Calculated properties

Task: estimate the DFT-r2SCAN result for KAgZrSeS$_2$ (space group P2$_1$/m, No. 11) (at T = 300 K).
Answer: lattice thermal conductivity 1.1 W/(m K), isotopically pure lattice thermal conductivity 1.1 W/(m K), lattice thermal conductivity in 100 nm grains 0.87 W/(m K), lattice thermal diffusivity 0.70 mm²/s, isochoric heat capacity 1.60 MJ/(m³ K) and heat capacity weighted anharmonic linewidth percent of frequency 5.0

Q: What does DFT-r2SCAN give for GdSF (space group P4/nmm, No. 129) (at T = 600 K)?
A: The lattice thermal conductivity (a) is 2.7 W/(m K), the lattice thermal conductivity (b) is 2.7 W/(m K) and the lattice thermal conductivity (c) is 2.2 W/(m K).

Task: estimate the r²SCAN+U result for FeScIrO6 (space group P-31c) (at 600 K).
Answer: lattice thermal conductivity 2.8 W/(m K), isotopically pure lattice thermal conductivity 2.8 W/(m K), lattice thermal conductivity in 100 nm grains 2.3 W/(m K), lattice thermal diffusivity 0.79 mm²/s, isochoric heat capacity 3.53 MJ/(m³ K) and heat capacity weighted anharmonic linewidth percent of frequency 4.8

Q: What does r²SCAN+rVV10 give for HgCdTe$_2$ (space group Pmn2$_1$, No. 31) (at T = 300 K)?
A: The lattice thermal conductivity is 0.67 W/(m K), the isotopically pure lattice thermal conductivity is 0.67 W/(m K), the lattice thermal conductivity in 100 nm grains is 0.54 W/(m K), the lattice thermal diffusivity is 0.57 mm²/s, the isochoric heat capacity is 1.17 MJ/(m³ K) and the heat capacity weighted anharmonic linewidth percent of frequency is 6.4.

Task: estimate the DFT-r2SCAN result for CaAl$_2$O$_4$ (space group P2$_1$/m, No. 11) (at T = 300 K).
Answer: lattice thermal conductivity (a) 22 W/(m K), lattice thermal conductivity (b) 16 W/(m K) and lattice thermal conductivity (c) 12 W/(m K)

Task: estimate the r²SCAN+rVV10 result for LaAs$_2$ (space group P2$_1$/c, No. 14) (at T = 600 K).
Answer: lattice thermal conductivity 2.3 W/(m K), isotopically pure lattice thermal conductivity 2.3 W/(m K), lattice thermal conductivity in 100 nm grains 1.7 W/(m K), lattice thermal diffusivity 1.4 mm²/s, isochoric heat capacity 1.63 MJ/(m³ K) and heat capacity weighted anharmonic linewidth percent of frequency 2.7

Q: What does r²SCAN+U give for FeAl(BO$_3$)$_2$ (space group R$\bar{3}$, No. 148) (at T = 300 K)?
A: The lattice thermal conductivity is 21 W/(m K), the isotopically pure lattice thermal conductivity is 21 W/(m K), the lattice thermal conductivity in 100 nm grains is 13 W/(m K), the lattice thermal diffusivity is 7.2 mm²/s, the isochoric heat capacity is 2.89 MJ/(m³ K) and the heat capacity weighted anharmonic linewidth percent of frequency is 0.79.

Q: What does DFT-r2SCAN give for Ca2Pt3O8 (space group C2/m) (at 600 K)?
A: The lattice thermal conductivity is 8.2 W/(m K), the isotopically pure lattice thermal conductivity is 8.3 W/(m K), the lattice thermal conductivity in 100 nm grains is 5.5 W/(m K), the lattice thermal diffusivity is 2.8 mm²/s, the isochoric heat capacity is 2.92 MJ/(m³ K) and the heat capacity weighted anharmonic linewidth percent of frequency is 1.6.

Task: estimate the DFT-r2SCAN result for VS (space group Cmcm, No. 63) (at T = 600 K).
Answer: lattice thermal conductivity 8.8 W/(m K), isotopically pure lattice thermal conductivity 8.8 W/(m K), lattice thermal conductivity in 100 nm grains 6.2 W/(m K), lattice thermal diffusivity 3.4 mm²/s, isochoric heat capacity 2.56 MJ/(m³ K) and heat capacity weighted anharmonic linewidth percent of frequency 1.9

Task: estimate the DFT-r2SCAN result for MgMnSc$_4$S$_8$ (space group R3m, No. 160) (at T = 300 K).
Answer: lattice thermal conductivity 4.6 W/(m K), isotopically pure lattice thermal conductivity 4.6 W/(m K), lattice thermal conductivity in 100 nm grains 2.7 W/(m K), lattice thermal diffusivity 2.7 mm²/s, isochoric heat capacity 1.72 MJ/(m³ K) and heat capacity weighted anharmonic linewidth percent of frequency 1.7

Q: What does r²SCAN+rVV10 give for CuSb2F12 (space group P-1) (at 300 K)?
A: The lattice thermal conductivity (b) is 2.1 W/(m K).

Q: What does DFT-r2SCAN give for Sr2BiInO6 (space group P21/c) (at 300 K)?
A: The lattice thermal conductivity is 3.5 W/(m K), the isotopically pure lattice thermal conductivity is 3.5 W/(m K), the lattice thermal conductivity in 100 nm grains is 2.5 W/(m K), the lattice thermal diffusivity is 1.4 mm²/s, the isochoric heat capacity is 2.44 MJ/(m³ K) and the heat capacity weighted anharmonic linewidth percent of frequency is 3.3.

Q: What does DFT-r2SCAN give for EuCuTeO$_6$ (space group P$\bar{3}$1c, No. 163) (at T = 300 K)?
A: The lattice thermal conductivity (a) is 9.7 W/(m K), the lattice thermal conductivity (b) is 9.7 W/(m K) and the lattice thermal conductivity (c) is 8.3 W/(m K).

Task: estimate the DFT-r2SCAN result for rutile-type PdF$_2$ (at T = 300 K).
Answer: lattice thermal conductivity 11 W/(m K), isotopically pure lattice thermal conductivity 11 W/(m K), lattice thermal conductivity in 100 nm grains 7.8 W/(m K), lattice thermal diffusivity 4.1 mm²/s, isochoric heat capacity 2.60 MJ/(m³ K) and heat capacity weighted anharmonic linewidth percent of frequency 1.7

Task: estimate the r²SCAN+rVV10 result for LaYSe$_3$ (space group Pnma, No. 62) (at T = 600 K).
Answer: lattice thermal conductivity 1.2 W/(m K), isotopically pure lattice thermal conductivity 1.2 W/(m K), lattice thermal conductivity in 100 nm grains 1.1 W/(m K), lattice thermal diffusivity 0.79 mm²/s, isochoric heat capacity 1.57 MJ/(m³ K) and heat capacity weighted anharmonic linewidth percent of frequency 3.3

Task: estimate the DFT-r2SCAN result for Dy$_3$NiGaSe$_7$ (space group P6$_3$, No. 173) (at T = 300 K).
Answer: lattice thermal conductivity (a) 0.82 W/(m K), lattice thermal conductivity (b) 0.82 W/(m K) and lattice thermal conductivity (c) 1.4 W/(m K)